Calculated properties

compound & symmetry & method & result \\
\hline
vacancy-ordered double perovskite cesium hexachlorotitanate & - & r2SCAN meta-GGA & conventional cell volume 1097 Å³; number of atoms in the cell 36 \\
2H-AlAuO$_2$ & - & r2SCAN meta-GGA & conventional cell volume (8 atoms) 89.04 Å³; volume per atom 11.13 Å³ \\
Ni$_6$Ge$_2$Si & P$\bar{6}$, hexagonal & r2SCAN meta-GGA & conventional cell volume (9 atoms) 102.2 Å³; volume per atom 11.35 Å³ \\
AlNi$_6$Si & P4/mmm, tetragonal & PET-OMat-S (machine-learned potential) & conventional cell volume (8 atoms) 87.70 Å³ \\
NiCo$_2$SiO$_4$ & Fmm2, orthorhombic & r2SCAN meta-GGA & conventional cell volume (Z = 4) 347.5 Å³; volume per atom 10.86 Å³ \\
SrMgVP$_2$O$_8$ & P$\bar{1}$, triclinic & r²SCAN+U & conventional cell volume (Z = 2) 313.6 Å³ \\
NiTiSi$_2$ & Pmn2$_1$, orthorhombic & MACE-MPA-0 (machine-learned potential) & conventional cell volume (8 atoms) 103.0 Å³; volume per atom 12.87 Å³ \\
RuNiLaGe$_2$ & P4/nmm, tetragonal & GGA-PBEsol & conventional cell volume (Z = 2) 173.4 Å³ \\